Compound & Space group & Functional & Result \\
\hline
YNi$_2$ & P6/mmm, No. 191 & r2SCAN with spin–orbit coupling & nickel orbital moment m$_{orb}$ for S ∥ c 0.035 μB; orbital contribution to the Ni magnetic moment with spins oriented along the a axis 0.017 μB \\
CaCu(CO$_3$)$_2$ & P$\bar{1}$, No. 2 & r2SCAN with spin–orbit coupling & orbital moment per Cu atom for M ∥ [1 −0.58 0.71] 0.029 μB; orbital moment per Cu atom for M ∥ [−0.85 −0.07 1] 0.031 μB \\